Computed values

SSn [P213], light: lamp, lifetime: 1, gap: HSE06, bands: semilocal by AMSET (on r2SCAN's bands) -> mobility of electrons in the cell 47.0 cm²/(V s), mobility of holes in the cell 44.9 cm²/(V s)
chalcopyrite As2SiZn by AMSET (on r2SCAN's bands) -> mobility of electrons in the cell 496.6 cm²/(V s), mobility of holes in the cell 467.3 cm²/(V s)
Na2PdS2 [Cmc21], light: 405, lifetime: 1, gap: G0W0, bands: semilocal by AMSET (on r2SCAN's bands) -> mobility of electrons in the cell 16.9 cm²/(V s), mobility of holes in the cell 4.4 cm²/(V s)